According to r2SCAN, ZnGa2O4 (P4122) has a crystallographic density Dx of 6.22 g/cc, a ΔE vs. competing phases of 46 meV atom⁻¹ and a cohesive energy of the solid of 4.61 eV atom⁻¹. When ZnGa2O4 (Fd-3m) is measured, the density is 6.1544 g/cm³.